Computed values

Calculations on TcTe2 [C2/m] with vdW-DF3-opt2 yield a volume of the unit cell of 295.3 Å³ and a number of atoms in the cell of 12.
With r2SCAN+rVV10, we obtain for Rb2SrBr4 [Pbam] a volume of the unit cell of 537.0 Å³, a number of formula units Z of 2 and a volume per atom of 38.36 Å³.
With MACE-MPA-0 (machine-learned potential), we obtain for BaSrPb2O6 [I-42m] a volume of the unit cell of 316.8 Å³ and a number of atoms in the cell of 20.
With DFT (LDA), we obtain for Sc5GaN6 [P2/m] a volume of the unit cell of 127.2 Å³ and a number of formula units Z of 1.
With rev-vdW-DF2, we obtain for AlBAs2 [C2/m] a volume of the unit cell of 282.5 Å³, a number of atoms in the cell of 16 and a volume per atom of 17.66 Å³.
Calculations on TaMoW2 [F-43m] with DFT (r2SCAN) yield a volume of the unit cell (Z = 4) of 260.8 Å³.
Calculations on Ca2Br3F [Pnma] with vdW-DF3-opt2 yield a volume of the unit cell of 622.6 Å³, a number of atoms in the cell of 24 and a volume per atom of 25.94 Å³.
Calculations on LaVGe3 [P63/mmc] with DFT (r2SCAN) yield a volume of the unit cell of 197.3 Å³ and a number of atoms in the cell of 10.
Calculations on Sc2InN3 [P-3m1] with DFT-PBE yield a volume of the unit cell of 71.85 Å³ and a number of formula units Z of 1.
Calculations on HgCd2S2Se [R3m] with r2SCAN+D3(BJ)-ATM yield a volume of the unit cell (hexagonal axes, 18 atoms) of 475.4 Å³ and a volume per atom of 26.41 Å³.
With MACE-MPA-0 (machine-learned potential), we obtain for AlGeSiO6 [P2] a volume of the unit cell of 145.3 Å³ and a number of formula units Z of 1.
Calculations on Nb5Pd [Cmmm] with SevenNet-0 (machine-learned potential) yield a volume of the unit cell (Z = 2) of 213.6 Å³.
Calculations on GeAs2 [Pa-3] with DFT (r2SCAN) yield a volume of the unit cell (Z = 4) of 249.6 Å³.
Calculations on NpPu2As2N2 [C2/m] with DFT (r2SCAN) yield a volume of the unit cell (14 atoms) of 275.7 Å³ and a volume per atom of 19.69 Å³.
Calculations on LiNpClF4 [C2/m] with r2SCAN+U yield a volume of the unit cell (28 atoms) of 479.4 Å³ and a volume per atom of 17.12 Å³.
With rSCAN, we obtain for TiNiGe [P4/nmm] a volume of the unit cell of 83.39 Å³ and a number of formula units Z of 2.
Calculations on Ta2PdAuAl2 [C2/m] with EAM (force field) (remark: doubtful: it relaxed to a cell whose proportions differ from the given one's by over 8%) yield a volume of the unit cell (12 atoms) of 206.9 Å³.
With DFT (LDA), we obtain for ZnRuAs [P-62m] a volume of the unit cell of 129.7 Å³ and a number of formula units Z of 3.
With DFT (r2SCAN), we obtain for CaCu2P [I-4m2] a volume of the unit cell of 144.7 Å³ and a number of atoms in the cell of 8.
Calculations on Mg2Si [Fm-3m] with SevenNet-0 (machine-learned potential) yield a volume of the unit cell of 257.6 Å³, a number of atoms in the cell of 12 and a volume per atom of 21.47 Å³.
Calculations on NiPS3 [C2/m] with r2SCAN+rVV10 yield a volume of the unit cell of 370.2 Å³, a number of atoms in the cell of 20 and a volume per atom of 18.51 Å³.
With DFT-PBEsol, we obtain for YSc2Al3N6 [Cm] a volume of the unit cell of 251.9 Å³ and a number of formula units Z of 2.
Calculations on Be4VS5 [P3m1] with r2SCAN+rVV10 yield a volume of the unit cell (Z = 1) of 147.8 Å³.
With DFT (r2SCAN), we obtain for Mg2Zn3O5 [I4/mmm] a volume of the unit cell of 191.2 Å³ and a number of atoms in the cell of 20.
With r2SCANh, we obtain for CsMgZn3As3 [Pmm2] a volume of the unit cell (8 atoms) of 192.8 Å³.
With DFT-PBE, we obtain for KZrPBr2 [P-6m2] a volume of the unit cell (5 atoms) of 160.6 Å³.
Calculations on C7H3Cl2NO4 [P-1] with r2SCAN+rVV10 yield a volume of the unit cell (34 atoms) of 419.9 Å³ and a volume per atom of 12.35 Å³.
With DFT (r2SCAN), we obtain for Zn2InGa9 [P6/mmm] a volume of the unit cell of 227.8 Å³, a number of atoms in the cell of 12 and a volume per atom of 18.98 Å³.
With AM05, we obtain for Pd2In3Al [Cmmm] a volume of the unit cell of 494.6 Å³ and a number of atoms in the cell of 24.
Calculations on HfZr3O8 [C222] with SevenNet-l3i5 (machine-learned potential) yield a volume of the unit cell (24 atoms) of 352.6 Å³.
With DFT-PBE, we obtain for LiB3N6 [P31m] a volume of the unit cell (Z = 1) of 132.3 Å³ and a volume per atom of 13.23 Å³.
With PET-MAD-S 1.6 (machine-learned potential), we obtain for ScAlO3 [R3c] a volume of the unit cell (hexagonal axes, 30 atoms) of 293.8 Å³.